At the r2SCAN+rVV10 level, K2USe3 (C2/m) shows a unit cell volume of 733.2 Å³ and a number of formula units Z of 4. At the r2SCAN+rVV10 level, cubic Li3Bi (Fm-3m) shows a unit cell volume of 297.9 Å³ and a number of formula units Z of 4. According to DFT-r2SCAN, Sc4NiRh2 (R-3m) has a unit cell volume (hexagonal axes) of 383.9 Å³ and a number of formula units Z of 3. At the DFT-HSE06 level, LiAlWMo2O8 (Cmc2_1) shows a unit cell volume of 526.2 Å³ and a number of formula units Z of 4. At the SevenNet-l3i5+D3(BJ) (machine-learned potential) level, BaZrSi2O7 (Imma) shows a unit cell volume of 473.9 Å³ and a number of atoms in the cell of 44. According to DFT-PBEsol, AlBP2 (R3m) has a unit cell volume (hexagonal axes) of 189.7 Å³ and a number of formula units Z of 3. At the DFT-r2SCAN level, YRhBi2 (P4/nmm) shows a unit cell volume of 197.6 Å³, a number of formula units Z of 2 and a volume per atom of 24.70 Å³. At the rev-vdW-DF2 level, Pb2SeTe (Pmn2_1) shows a unit cell volume of 257.3 Å³ and a number of formula units Z of 2. At the Stillinger-Weber (force field) level, HgZn2S3 (R3m) shows a unit cell volume (hexagonal axes, Z = 3) of 386.6 Å³. At the SevenNet-0 (machine-learned potential) level, NiCu2Al3 (P4/mmm) (remark: doubtful: it relaxed to a cell whose proportions differ from the given one's by over 8%) shows a unit cell volume of 78.10 Å³, a number of formula units Z of 1 and a volume per atom of 13.02 Å³. According to DFT-HSE06, La8Bi2Te4SeS (C2/m) has a unit cell volume (32 atoms) of 1045 Å³. According to DFT-PBEsol, MnOTe (Imm2) has a unit cell volume (Z = 8) of 453.1 Å³. According to SG4, AgIn3N2Se2 (P-4m2) has a unit cell volume of 164.4 Å³, a number of formula units Z of 1 and a volume per atom of 20.55 Å³. At the DFT-r2SCAN level, Al3BP3Sb (P3m1) shows a unit cell volume (8 atoms) of 161.9 Å³. At the PET-OMAD-S (machine-learned potential) level, Hf3Ir3GaGe2 (P-62m) shows a unit cell volume of 144.9 Å³, a number of formula units Z of 1 and a volume per atom of 16.10 Å³. According to PET-OMat-S (machine-learned potential), Li2VSe2 (Fmm2) has a unit cell volume (Z = 8) of 825.9 Å³. At the DFT-r2SCAN level, NbSn2 (Fddd) shows a unit cell volume of 1081 Å³ and a number of formula units Z of 16. At the DFT-r2SCAN level, TiMnPtGa (F-43m) shows a unit cell volume of 235.2 Å³ and a number of formula units Z of 4. According to RPBE+D3, Ga4TeSe2S (P3m1) has a unit cell volume of 208.7 Å³ and a number of formula units Z of 1. At the DFT-HSE06 level, InAl3Sb4 (P3m1) shows a unit cell volume of 245.5 Å³ and a number of formula units Z of 1. According to DFT-PBEsol, Cu4Sn (I4/m) has a unit cell volume of 132.8 Å³, a number of atoms in the cell of 10 and a volume per atom of 13.28 Å³. According to DFT (LDA), Ni6PGa2 (P-62m) has a unit cell volume of 98.84 Å³ and a number of formula units Z of 1. According to PET-MAD-S 1.6 (machine-learned potential), InGa2Al2As5 (Cm) has a unit cell volume of 389.4 Å³ and a number of formula units Z of 2. At the SevenNet-0 (machine-learned potential) level, CdZnSe2 (P3m1) shows a unit cell volume of 427.5 Å³, a number of formula units Z of 4 and a volume per atom of 26.72 Å³. At the rev-vdW-DF2 level, Y2Au (Pnma) shows a unit cell volume of 310.1 Å³ and a number of formula units Z of 4. At the DFT-PBEsol level, Ga2AlBN4 (Pm) shows a unit cell volume of 77.36 Å³, a number of formula units Z of 1 and a volume per atom of 9.669 Å³. At the MS0 level, Ca6Se3S2 (C2/m) shows a unit cell volume (22 atoms) of 600.4 Å³. At the MACE-MPA-0 (machine-learned potential) level, Au4CuGa (Cmmm) shows a unit cell volume of 200.4 Å³ and a number of formula units Z of 2. At the DFT-PBE level, Sr2LaTaAs4 (C2/m) shows a unit cell volume of 426.7 Å³ and a number of atoms in the cell of 16. According to r2SCAN+rVV10, ScNbNi2Sn2 (I-42d) has a unit cell volume of 432.7 Å³, a number of atoms in the cell of 24 and a volume per atom of 18.03 Å³. According to DFT-HSE06, LuAl (Pm-3m) has a unit cell volume (2 atoms) of 43.91 Å³ and a volume per atom of 21.96 Å³. At the DFT-HSE06 level, RuOs3Al12 (Amm2) shows a unit cell volume (32 atoms) of 557.1 Å³.